First-principles data

Q: What does r²SCAN+rVV10 with HSE06 band edges give for a hydrogen interstitial in vanadium oxytrifluoride in P21/c, #14?
A: The unpaired electrons (charge +1) is 0.00 and the unpaired electrons (charge 0) is 1.

Q: What does SCAN give for Mg2Cu3Si in R-3m, #166?
A: The density of states within about 0.2 eV of the Fermi level is 0.241 states/eV per atom.

Q: What does r²SCAN with HSE06 band edges give for a manganese-for-scandium substitution in YSc3O6 in Ia-3, #206 (remark: further charges may be stable)?
A: The unpaired electrons (charge +2) is 2, the unpaired electrons (charge +1) is 3, the unpaired electrons (charge 0) is 4 and the unpaired electrons (charge -1) is 5.

Task: estimate the TASK result for BaSrPb4O6 in Amm2, #38.
Answer: mean electron effective mass 0.43 electron masses

Q: What does r2SCAN give for Ag3ZnGa7 in C2/m, #12?
A: The electrons per atom (filled shells, Ag 4d) is 9.7, the band centre from the Fermi level (filled shells, Ag 4d) is -5.29 eV, the electrons per atom (filled shells, Zn 3d) is 9.9, the band centre from the Fermi level (filled shells, Zn 3d) is -8.00 eV, the electrons per atom (filled shells, Ga 4s) is 1.2 and the band centre from the Fermi level (filled shells, Ga 4s) is -6.23 eV.

Q: What does r2SCAN give for Sc5TiPd6 in Immm, #71?
A: The volume is 17.6 Å³ per atom.

Task: estimate the PBEsol result for Sc2MoMn in P4mm, #99 (remark: without LO-TO splitting).
Answer: highest zone-center phonon frequency 264 cm⁻¹

Q: What does r2SCAN give for a neutral missing phosphorus atom (site 4 of 5) in In3Ga4P5As2 in Cm, #8 (42-atom cell)?
A: The mean outward shift of the defect site's first shell of neighbours is -0.248 Å and the largest shift of a host atom is 1.031 Å.

Q: What does r2SCAN give for strontium tetraphosphate in P-1, #2 (remark: without LO-TO splitting)?
A: The highest zone-center phonon frequency is 1248 cm⁻¹.

Q: What does r2SCAN give for ScFeSi in Pnma, #62?
A: The density of states within about 0.4 eV of the Fermi level is 0.948 states/eV per atom.

Q: What does EAM (force field) give for Ni7Pt2 in P-62m, #189?
A: The shear modulus (Hill average) is 41.62 GPa, the Young's modulus (Hill average) is 116.0 GPa, the elastic constant C11 is 264.2 GPa, the elastic constant C12 is 155.7 GPa, the elastic constant C13 is 120.5 GPa and the elastic constant C33 is 316.3 GPa.

Task: estimate the r2SCAN result for perovskite manganese titanate (remark: not the ground state).
Answer: largest spin moment on one atom 4.504 μB
Experimentally, MnTiO3 (I, R-3) has an ordered moment of 4.55 μB (for Mn, neutron diffraction).

Q: What does r2SCAN give for Ca3Cu4Si2 in C2/m, #12?
A: The field gradient Vzz (Si) is -0.72 ×10²¹ V/m² and the field gradient's asymmetry (Si) is 0.22.

Task: estimate the r2SCAN result for TlAgV2O6 in C2/c.
Answer: strongest infrared line 670 cm-1, strongest infrared line's intensity 3530 km/mol, total infrared intensity 8255 km/mol and highest polar longitudinal frequency 961 cm-1

Task: estimate the PET-OMAD-S (machine-learned potential) result for MgRhCu2 in I-4m2, #119.
Answer: bulk modulus 136 GPa

Q: What does r2SCAN give for Li2Tl2PuS4 in C2/m, #12?
A: The mean Bader basin volume (Li) is 3.4 Å³, the mean Bader basin volume (Tl) is 30.6 Å³, the mean Bader basin volume (Pu) is 18.8 Å³ and the mean Bader basin volume (S) is 30.7 Å³.